r²SCAN gives the (131) surface plane of TaFeB3 [Cmcm, #63] a work function φ of 4.6 eV.